{"formula": "Cd2(SeO3)F2", "sg": "Pnma, orthorhombic", "xc": "r2SCAN shifted to the HSE06 gap", "E_onset (direct absorption, α = 1/μm) [eV]": 5.30, "computed absorption edge offset above Eg [eV]": 0.27, "E_onset (direct absorption, α = 10/μm) [eV]": 5.66, "linear absorption coefficient (direct transitions, 589 nm) [per μm]": 0.00, "ideal solar cell efficiency η (thickness L = 0.5 μm, direct absorption) [%]": 0.0}
{"formula": "Zn2FeSbO6", "sg": "P2_1/m, monoclinic", "xc": "r2SCAN+U shifted to the HSE06 gap", "E_onset (direct absorption, α = 1/μm) [eV]": 3.77, "computed absorption edge offset above Eg [eV]": 0.35, "E_onset (direct absorption, α = 10/μm) [eV]": 3.99, "linear absorption coefficient (direct transitions, 589 nm) [per μm]": 0.00, "ideal solar cell efficiency η (thickness L = 0.5 μm, direct absorption) [%]": 0.4}
{"formula": "strontium cerium plutonium oxide Sr2CePuO6", "sg": "P2_1/c, monoclinic", "xc": "r2SCAN shifted to the HSE06 gap", "E_onset (direct absorption, α = 1/μm) [eV]": 3.25, "computed absorption edge offset above Eg [eV]": 0.20, "E_onset (direct absorption, α = 10/μm) [eV]": 3.42, "linear absorption coefficient (direct transitions, 589 nm) [per μm]": 0.00, "ideal solar cell efficiency η (thickness L = 0.5 μm, direct absorption) [%]": 2.8}
{"formula": "C4H14Li2O12P4", "sg": "C2/c, monoclinic", "xc": "r2SCAN+rVV10 shifted to the HSE06 gap", "E_onset (direct absorption, α = 1/μm) [eV]": 7.88, "computed absorption edge offset above Eg [eV]": 0.35, "E_onset (direct absorption, α = 10/μm) [eV]": 8.79, "linear absorption coefficient (direct transitions, 589 nm) [per μm]": 0.00, "ideal solar cell efficiency η (thickness L = 0.5 μm, direct absorption) [%]": 0.0}
{"formula": "RbH2Cl3", "sg": "C2/c, monoclinic", "xc": "r2SCAN shifted to the HSE06 gap", "E_onset (direct absorption, α = 1/μm) [eV]": 6.90, "computed absorption edge offset above Eg [eV]": 0.11, "E_onset (direct absorption, α = 10/μm) [eV]": 7.59, "linear absorption coefficient (direct transitions, 589 nm) [per μm]": 0.00, "ideal solar cell efficiency η (thickness L = 0.5 μm, direct absorption) [%]": 0.0}
{"formula": "strontium nickel bromide Sr2NiBr6", "sg": "P2_1/c, monoclinic", "xc": "r2SCAN+U+rVV10 shifted to the HSE06 gap", "E_onset (direct absorption, α = 1/μm) [eV]": 3.74, "computed absorption edge offset above Eg [eV]": 0.03, "E_onset (direct absorption, α = 10/μm) [eV]": 4.09, "linear absorption coefficient (direct transitions, 589 nm) [per μm]": 0.00, "ideal solar cell efficiency η (thickness L = 0.5 μm, direct absorption) [%]": 0.4}
{"formula": "C14H10N2O4S", "sg": "P-1", "xc": "r2SCAN+rVV10 shifted to the HSE06 gap", "E_onset (direct absorption, α = 1/μm) [eV]": 3.05, "computed absorption edge offset above Eg [eV]": 0.01, "E_onset (direct absorption, α = 10/μm) [eV]": 3.13, "linear absorption coefficient (direct transitions, 589 nm) [per μm]": 0.00, "ideal solar cell efficiency η (thickness L = 0.5 μm, direct absorption) [%]": 4.0}
{"formula": "C10H12Cl2N4O2Zn", "sg": "P-1, triclinic", "xc": "r2SCAN+rVV10 shifted to the HSE06 gap", "E_onset (direct absorption, α = 1/μm) [eV]": 4.22, "computed absorption edge offset above Eg [eV]": 0.03, "E_onset (direct absorption, α = 10/μm) [eV]": 4.81, "linear absorption coefficient (direct transitions, 589 nm) [per μm]": 0.00, "ideal solar cell efficiency η (thickness L = 0.5 μm, direct absorption) [%]": 0.0}
{"formula": "lanthanum silver bromide LaAgBr4", "sg": "C2/m, monoclinic", "xc": "r2SCAN+rVV10 shifted to the HSE06 gap", "E_onset (direct absorption, α = 1/μm) [eV]": 3.92, "computed absorption edge offset above Eg [eV]": 0.48, "E_onset (direct absorption, α = 10/μm) [eV]": 4.40, "linear absorption coefficient (direct transitions, 589 nm) [per μm]": 0.00, "ideal solar cell efficiency η (thickness L = 0.5 μm, direct absorption) [%]": 0.1}
{"formula": "Rb2NaAsO4", "sg": "P2_1/m, monoclinic", "xc": "r2SCAN shifted to the HSE06 gap", "E_onset (direct absorption, α = 1/μm) [eV]": 6.18, "computed absorption edge offset above Eg [eV]": 0.71, "E_onset (direct absorption, α = 10/μm) [eV]": 6.67, "linear absorption coefficient (direct transitions, 589 nm) [per μm]": 0.00, "ideal solar cell efficiency η (thickness L = 0.5 μm, direct absorption) [%]": 0.0}
{"formula": "Ba2(BO3)I", "sg": "P-3m1", "xc": "r2SCAN shifted to the HSE06 gap", "E_onset (direct absorption, α = 1/μm) [eV]": 5.88, "computed absorption edge offset above Eg [eV]": 0.66, "E_onset (direct absorption, α = 10/μm) [eV]": 6.25, "linear absorption coefficient (direct transitions, 589 nm) [per μm]": 0.00, "ideal solar cell efficiency η (thickness L = 0.5 μm, direct absorption) [%]": 0.0}
{"formula": "sodium titanium chloride Na5TiCl8", "sg": "Cmmm, orthorhombic", "xc": "r2SCAN+U+rVV10 shifted to the HSE06 gap", "E_onset (direct absorption, α = 1/μm) [eV]": 4.63, "computed absorption edge offset above Eg [eV]": 1.78, "E_onset (direct absorption, α = 10/μm) [eV]": 4.73, "linear absorption coefficient (direct transitions, 589 nm) [per μm]": 0.00, "ideal solar cell efficiency η (thickness L = 0.5 μm, direct absorption) [%]": 0.0}